r2SCAN with HSE06 band edges run on TmAcWO6 (P312), Tm on W's site (remark: 4f levels left out) finished: acceptor ionization energy (0/-) = 1.00 eV, (0/-) level's depth below the conduction band minimum = 3.68 eV, (-/2-) level relative to the valence band maximum = 1.65 eV, (-/2-) level's depth below the conduction band minimum = 3.03 eV, (2-/3-) level relative to the valence band maximum = 1.71 eV, (2-/3-) level's depth below the conduction band minimum = 2.97 eV
r2SCAN run on Ga2AgPtCa (No. 129) finished: mean Bader effective charge QB of Ca = 1.45 e, mean Bader effective charge QB of Pt = -1.55 e, mean Bader effective charge QB of Ag = -0.46 e, mean Bader effective charge QB of Ga = 0.28 e
r2SCAN run on RhNb2Ta (No. 40) finished: modulus of rigidity = 102 GPa, Young's modulus = 266 GPa, Poisson's ratio σ = 0.30, density = 11.4 g cm⁻³, hydrostatic bulk modulus = 222 GPa, universal anisotropy index A^U = 0.62
r2SCAN run on OsSrF6 (No. 2) finished: electron density-of-states effective mass = 24 mₑ, effective density of states in the conduction band at 300 K = 2.9e+21 cm⁻³, CB1–CB2 separation within the CBM spin channel = 0.06 eV, hole density-of-states effective mass = 35 mₑ, effective density of states for holes at T = 300 K = 5.2e+21 cm⁻³, valence-band separation Ev1 − Ev2 within the VBM spin channel = 0.62 eV